Simulation summary

Within DFT-r2SCAN, FePt2 (space group C2/m) is found to have a distance between the nearest iron and platinum atoms of 2.60 Å. La5Si2Te (space group I4/mcm) was studied in DFT-r2SCAN, where its NN Si–Si separation equals 2.71 Å, its distance between the nearest lanthanum and silicon atoms equals 3.12 Å and its distance between the nearest lanthanum and tellurium atoms equals 3.43 Å. Mg2Rh5SiP2 (space group P4/mbm) was studied in DFT-r2SCAN, where its distance between the nearest rhodium and phosphorus atoms equals 2.32 Å, its distance between the nearest magnesium and phosphorus atoms equals 2.59 Å and its distance between the nearest rhodium and silicon atoms equals 2.61 Å. CaZn2Cl6 (space group C2/m) was studied in r2SCAN+rVV10, where its distance between the nearest zinc and chlorine atoms equals 2.22 Å and its distance between the nearest calcium and chlorine atoms equals 2.68 Å. Pd2InBi (space group P4/mmm) was studied in DFT-r2SCAN, where its distance between the nearest palladium and indium atoms equals 2.80 Å and its distance between the nearest palladium and bismuth atoms equals 3.10 Å. Within DFT-r2SCAN, Sc4AuZn3 (space group P4/mmm) is found to have a distance between the nearest scandium and zinc atoms of 2.87 Å and a distance between the nearest scandium and gold atoms of 2.91 Å. Within r2SCAN+rVV10, Ba2ScGaTe5 (space group Cmc21) is found to have a distance between the nearest gallium and tellurium atoms of 2.57 Å, a distance between the nearest scandium and tellurium atoms of 2.84 Å and a distance between the nearest barium and tellurium atoms of 3.43 Å. Within DFT-r2SCAN, Rb2In2As2O7 (space group P-3m1) is found to have a distance between the nearest arsenic and oxygen atoms of 1.78 Å, a distance between the nearest indium and oxygen atoms of 1.96 Å and a distance between the nearest rubidium and oxygen atoms of 3.04 Å.